Calculated properties

Crystal; Symmetry; Functional; Result
BiAg₂Te₃; Cmcm; r²SCAN+rVV10; "silver 4d density of states at the Fermi energy per eV per silver atom 0.21; bismuth 6s density of states at the Fermi energy per eV per bismuth atom 0.041; bismuth 6p density of states at the Fermi energy per eV per bismuth atom 0.29; tellurium 5s density of states at the Fermi energy per eV per tellurium atom 0.018; tellurium 5p density of states at the Fermi energy per eV per tellurium atom 0.74"
Rh₄Mo; I4/m; r2SCAN; "molybdenum 4d density of states at the Fermi energy per eV per molybdenum atom 1.12; rhodium 4d density of states at the Fermi energy per eV per rhodium atom 1.02"
Ga₆Mg₂Sr; Immm; r2SCAN; "strontium 4d density of states at the Fermi energy per eV per strontium atom 0.20; gallium 4s density of states at the Fermi energy per eV per gallium atom 0.025; gallium 4p density of states at the Fermi energy per eV per gallium atom 0.31"
Ni₅Ce; P6/mmm; r2SCAN; "cerium 5d density of states at the Fermi energy per eV per cerium atom 0.35; cerium 4f density of states at the Fermi energy per eV per cerium atom 0.95; nickel 3d density of states at the Fermi energy per eV per nickel atom 0.61"
Pd₉LaSr₂; P6₃/mmc; r2SCAN; "strontium 4d density of states at the Fermi energy per eV per strontium atom 0.12; lanthanum 5d density of states at the Fermi energy per eV per lanthanum atom 0.27; lanthanum 4f density of states at the Fermi energy per eV per lanthanum atom 0.026; palladium 4d density of states at the Fermi energy per eV per palladium atom 0.56"
Ca2NiIr4Ge3; P-4m2; r2SCAN; "calcium 3d density of states at the Fermi energy per eV per calcium atom 0.20; nickel 3d density of states at the Fermi energy per eV per nickel atom 0.95; iridium 5d density of states at the Fermi energy per eV per iridium atom 0.38; germanium 4s density of states at the Fermi energy per eV per germanium atom 0.050; germanium 4p density of states at the Fermi energy per eV per germanium atom 0.21"
Ca₃Cm₂Sb₃O₁₄; P1̄; r2SCAN; "calcium 3d density of states at the Fermi energy per eV per calcium atom 0.005; Cm 6d partial density of states at the Fermi level per eV per Cm atom 0.007; Cm 5f partial density of states at the Fermi level per eV per Cm atom 0.27; antimony 5s density of states at the Fermi energy per eV per antimony atom 0.00; antimony 5p density of states at the Fermi energy per eV per antimony atom 0.002; oxygen 2p density of states at the Fermi energy per eV per oxygen atom 0.034"
InRu₄Y₅; P4/mmm; r2SCAN; "yttrium 4d density of states at the Fermi energy per eV per yttrium atom 0.40; ruthenium 4d density of states at the Fermi energy per eV per ruthenium atom 0.48; indium 5s density of states at the Fermi energy per eV per indium atom 0.025; indium 5p density of states at the Fermi energy per eV per indium atom 0.54"
Zr5Ge2As2; Cmce; r2SCAN; "zirconium 4d density of states at the Fermi energy per eV per zirconium atom 0.44; germanium 4s density of states at the Fermi energy per eV per germanium atom 0.006; germanium 4p density of states at the Fermi energy per eV per germanium atom 0.061; arsenic 4s density of states at the Fermi energy per eV per arsenic atom 0.003; arsenic 4p density of states at the Fermi energy per eV per arsenic atom 0.051"
Tc₂As₃; P1̄; r2SCAN; "technetium 4d density of states at the Fermi energy per eV per technetium atom 0.60; arsenic 4s density of states at the Fermi energy per eV per arsenic atom 0.014; arsenic 4p density of states at the Fermi energy per eV per arsenic atom 0.082"
Nb2PtZn; Pmmm; r2SCAN; "niobium 4d density of states at the Fermi energy per eV per niobium atom 0.83; platinum 5d density of states at the Fermi energy per eV per platinum atom 0.25; zinc 3d density of states at the Fermi energy per eV per zinc atom 0.023"
ZnRh₂Fe; Fm3̄m; r2SCAN; "iron 3d density of states at the Fermi energy per eV per iron atom 0.21; rhodium 4d density of states at the Fermi energy per eV per rhodium atom 0.50; zinc 3d density of states at the Fermi energy per eV per zinc atom 0.013"
AlZnSc; Immm; r2SCAN; "scandium 3d density of states at the Fermi energy per eV per scandium atom 1.13; zinc 3d density of states at the Fermi energy per eV per zinc atom 0.020; aluminum 3p density of states at the Fermi energy per eV per aluminum atom 0.30"
NiZr₃Sc₃Te₂; P6̄2m; r2SCAN; "scandium 3d density of states at the Fermi energy per eV per scandium atom 0.88; zirconium 4d density of states at the Fermi energy per eV per zirconium atom 0.76; nickel 3d density of states at the Fermi energy per eV per nickel atom 0.45; tellurium 5s density of states at the Fermi energy per eV per tellurium atom 0.006; tellurium 5p density of states at the Fermi energy per eV per tellurium atom 0.037"
NiTl₂KBr₆; P2₁/c; r²SCAN+U+rVV10; "thallium 6s density of states at the Fermi energy per eV per thallium atom 0.82; thallium 6p density of states at the Fermi energy per eV per thallium atom 0.042; nickel 3d density of states at the Fermi energy per eV per nickel atom 0.073; bromine 4p density of states at the Fermi energy per eV per bromine atom 0.56"
Zn₂Rh₄VGe; P4/mmm; r2SCAN; "vanadium 3d density of states at the Fermi energy per eV per vanadium atom 0.71; rhodium 4d density of states at the Fermi energy per eV per rhodium atom 0.31; zinc 3d density of states at the Fermi energy per eV per zinc atom 0.004; germanium 4s density of states at the Fermi energy per eV per germanium atom 0.006; germanium 4p density of states at the Fermi energy per eV per germanium atom 0.11"